DFT results

Calculations on antimonene on ZnPS3 with r²SCAN+rVV10 with HSE06 band edges yield an electron barrier from the lower sheet into the upper of -0.030 eV.
With r2SCAN meta-GGA, we obtain for Al2NP [P3m1] a lowest optical phonon at the zone centre (negative if imaginary) of 87.90 cm⁻¹.
With r2SCAN meta-GGA, we obtain for the indium titanium nitride InTi4N3 [P63/mmc] a plasma energy of 1.7 eV, a root mean square Fermi speed of 0.24 ×10⁶ m/s, a coupling weighted logarithmic mean phonon energy of 33 meV, a coupling weighted root mean square phonon energy of 41 meV, a lambda times mean square phonon energy of 320 meV² and a phonon energy below which half of lambda lies of 32 meV.
With DFT-LDA, we obtain for the lanthanum palladium zinc silicide LaPdZn2Si [Imm2] a volume of 18 Å³/atom.
With DFT (PBEsol), we obtain for the scandium aluminum oxide Sc2AlO [P63/mmc] a bulk modulus of 114 GPa.
Calculations on the N_O defect in indium tellurate [P321] (6g site at (0.09, 0.21, 0.22)) with r²SCAN with HSE06 band edges yield a unpaired electrons (charge +3) of 0.00, a unpaired electrons (charge +2) of 1, a unpaired electrons (charge +1) of 0.00, a unpaired electrons (charge 0) of 1 and a unpaired electrons (charge -1) of 0.00.
With HSE06 + spin-orbit coupling, we obtain for electrons in Zn3P2S8 [P-4n2] a Seebeck coefficient at 300 K (doping 1e+18 per cm³) of -530 μV/K, a Seebeck coefficient at 300 K (doping 1e+19 per cm³) of -333 μV/K and a Seebeck coefficient at 300 K (doping 1e+20 per cm³) of -150 μV/K.
Calculations on the thallium yttrium bismuth sulfide Tl3Y2BiS6 [C2/m] with r²SCAN+rVV10 yield a mean electron effective mass of 0.31 m_e.
With MS0, we obtain for a (001) film of NiAu (about 14 Å thick, with Cu for the outermost Au) a net magnetic moment of 0.3 μB/atom.
With r2SCAN meta-GGA, we obtain for CaZn2 [P63/mmc] a resistivity times mean free path along worst axis of 15.3 ×10⁻¹⁶ Ω m².
With r²SCAN+rVV10, we obtain for NpOI [P4/nmm] an electrons per atom (filled shells, Np 6d) of 1.3, a band centre from the valence band top (filled shells, Np 6d) of -5.02 eV, an electrons per atom (filled shells, Np 5f) of 4.2, a band centre from the valence band top (filled shells, Np 5f) of -0.41 eV, an electrons per atom (filled shells, O 2p) of 4.7 and a band centre from the valence band top (filled shells, O 2p) of -5.22 eV.
With r²SCAN+rVV10, we obtain for uzonite (tetraarsenic pentasulfide) a distance to the next valence band of 0.00 eV.
With r²SCAN+rVV10 with HSE06 band edges, we obtain for Fm-3m KI(100) on P21/c HfO2(10-1), fit 2 a valence offset (film less substrate) of 0.854 eV and a conduction offset (film less substrate) of -0.100 eV.
With r²SCAN+rVV10 with HSE06 band edges, we obtain for the v_Ba defect in Ba3P2Se8 [P21/c] (4e site (0.42, 0.52, 0.33)) (remark: further charges may be stable) a transition level above valence band (+2/0) of 0.27 eV, a transition level below conduction band (+2/0) of 1.76 eV, a transition level above valence band (-1/-2) of 0.67 eV and a transition level below conduction band (-1/-2) of 1.36 eV.
With r²SCAN+rVV10, we obtain for GeH2I2 [C2/m] a field gradient Vzz (Ge) of 0.36 ×10²¹ V/m², a field gradient's asymmetry (Ge) of 0.11, a quadrupole coupling size (Ge) of 1.68 MHz, a highest NQR line (Ge) of 0.280 MHz, a field gradient Vzz (H) of 3.25 ×10²¹ V/m² and a field gradient's asymmetry (H) of 0.00.
With r2SCAN meta-GGA, we obtain for the sodium holmium sulfide NaHoS2 [R-3m] a quadrupole coupling size (S) of 0.068 MHz and a highest NQR line (S) of 0.034 MHz.